Calculated properties

crystal & symmetry & theory & result \\
\hline
NiCu₄Al₅ & C2/m, no. 12 & r²SCAN & unit-cell volume (20 atoms) 268.6 Å³ \\
Y₂Mn₂CoGa & C2/m, no. 12 & r²SCAN & unit cell volume (Z = 2) 221.5 Å³ \\
Cd3HgS4 & Cmmm & GGA-PBEsol & cell volume 323.6 Å³; number of formula units Z 2; volume per atom 20.22 Å³ \\
Sr3FeO5 & P4/mmm & r²SCAN & cell volume V (9 atoms) 126.5 Å³; volume per atom 14.05 Å³ \\
C₈H₈O₂Te₂ & P1̄, no. 2 & rVV10 & unit cell volume (Z = 1) 230.2 Å³ \\
In₂BAlSb₄ & Pm, no. 6 & r²SCAN & volume of the unit cell 233.8 Å³; number of formula units Z 1 \\
Sr₂ScSbO₆ & Fm3̄m, no. 225 & r²SCAN & cell volume V (Z = 4) 524.4 Å³ \\
CdZnTeSe & R3m, no. 160 & Stillinger-Weber (force field) & unit cell volume (hexagonal axes) 334.1 Å³; number of formula units Z 3 \\
FeNi₆Ga & P4/mmm, no. 123 & r²SCAN & unit cell volume (Z = 1) 87.76 Å³ \\
Pd₅Ag₃ & Amm2, no. 38 & GGA-PBEsol & unit cell volume (Z = 2) 244.0 Å³; volume per atom 15.25 Å³ \\
Hg₄Zn₂Se₃S₃ & Cm, no. 8 & r²SCAN & volume of the conventional unit cell (24 atoms) 612.7 Å³ \\
HfPtSe4 & P2/m & r²SCAN+D3(BJ) & unit cell volume (Z = 1) 140.1 Å³ \\
HfZrNbN3 & P3m1 & SevenNet-0 (machine-learned potential) & conventional cell volume (Z = 1) 70.32 Å³ \\
LaThSe₄Cl₄ & C2, no. 5 & r²SCAN+D3(BJ) & cell volume (20 atoms) 589.9 Å³ \\
PdSn₂ & Fm3̄m, no. 225 & MS0 & volume of the conventional unit cell 265.0 Å³; number of atoms in the cell 12; volume per atom 22.08 Å³ \\
AgMnO₂ & C2/m, no. 12 & r²SCAN+U & cell volume V (Z = 2) 100.8 Å³ \\